First-principles data

According to DFT (r2SCAN), ordered PbHf0.2Ti0.8O3 (space group Cm) has an E_hull of 12 meV/atom, a cohesive energy of the solid of 5.85 eV per atom, a ρ_calc of 8.26 g/cm3 and a SOC-corrected formation energy of -2.514 eV per atom.
According to r²SCAN+U, Ac2NpO5 (space group C2/c) has an E_hull of 38 meV/atom and a ρ_calc of 8.99 g/cm3.
According to r²SCAN+U, bismuth iron tin oxide (BiFe2SnO6) (space group P1) has an E_hull of 85 meV/atom, a ρ_calc of 7.23 g/cm3 and a SOC-corrected formation energy of -1.543 eV per atom.
At the DFT (r2SCAN) level, RbKLiAlF6 (space group R-3m) shows an E_hull of 4 meV/atom, a cohesive energy of the solid of 4.68 eV per atom and a ρ_calc of 3.49 g/cm3.
According to DFT (r2SCAN), YSc5N6 (space group C2/m) has an E_hull of 39 meV/atom, a cohesive energy of the solid of 6.52 eV per atom and a ρ_calc of 4.61 g/cm3.
At the r²SCAN+rVV10 level, thallium thorium bromide (TlThBr5) (space group Immm) shows an E_hull of 141 meV/atom, a cohesive energy of the solid of 3.86 eV per atom, a ρ_calc of 4.33 g/cm3 and a SOC-corrected formation energy of -1.531 eV per atom.
At the DFT (r2SCAN) level, Am2 C1 O5 (space group Cmcm) shows an E_hull of 0.0 meV/atom, a cohesive energy of the solid of 5.98 eV per atom, a ρ_calc of 8.98 g/cm3 and a SOC-corrected formation energy of -2.702 eV per atom.
At the DFT (r2SCAN) level, Cs1 O8 S2 Y1 (space group P-3) shows an E_hull of 10 meV/atom, a cohesive energy of the solid of 5.05 eV per atom and a ρ_calc of 3.21 g/cm3.